First-principles data

1. BaScGeF in No. 129, (110) in-plane biaxial strain of +2%: HSE06 calculated bandgap energy 1.23 eV
2. RbSb2Cl7 in No. 2, recoil-free γ-ray resonance absorption by antimony-121: r2SCAN+rVV10 mean IS (vs. InSb) -7.90 mm/s
3. C6H18Mn2O16 in No. 2: HSE06 largest magnitude of the magnetisation integrated over one Mn-centred atomic sphere 4.28 μB
4. Li2Ca2SiTe in Pmc21, (021) surface: r2SCAN (remark: may be polar) γ_surf 0.61 J/m^2
5. YMgZn3 in Cmcm: r2SCAN bulk modulus 65 GPa
6. AgPuSnCl6 in P-31c: r2SCAN+U absolute local spin moment on Pu including SOC 4.56 μB, total spin moment (SOC included) 4.85 μB per formula unit
7. VMnB2 in No. 62: r2SCAN Vzz(V) 4.57 ×10²¹ V/m², V-site field-gradient asymmetry parameter 0.20, V quadrupolar coupling constant CQ (absolute value) 5.74 MHz, highest ν_NQR(V) 1.22 MHz, Vzz(Mn) 4.51 ×10²¹ V/m², Mn-site field-gradient asymmetry parameter 0.41
8. ZrCuAgAl in No. 216: r2SCAN interband contribution to ε2 at 3 eV 11, interband contribution to ε2 at 5 eV 13
9. SrRu2Ga3 in No. 63: r2SCAN plasma energy 3.28 eV, Fermi-surface rms average of vF 3.80 ×10⁵ m/s, electrical resistivity times electron MFP 19.4 ×10⁻¹⁶ Ω m², min. plasma freq. 2.34 eV, ωp,max 3.94 eV, product of bulk resistivity and mean free path (ρ0λ) along the optimal axis 13.3 ×10⁻¹⁶ Ω m²
10. cubic ZnGa2O4(110) covered by C-type Pr2O3(110): r2SCAN+rVV10 W_sep 1.99 J/m^2, shortest distance across the interface 1.85 Å, interfacial dipole shift -2.44 eV
11. B3 AlP, antisite P on the Al sublattice (P_{Al}): HSE06 spectral width of the emission at T = 300 K (h⁺ capture, initial q = +1) 0.34 eV
12. P4ON6 in No. 58, S-on-N substitution (S_{N}), Wyckoff position 8h (0.18, 0.88, 0.3): r2SCAN with HSE06 band edges (remark: further charges may be stable) (1−/1+) charge transition level above the VBM 3.24 eV, (1−/1+) charge transition level below the CBM 2.78 eV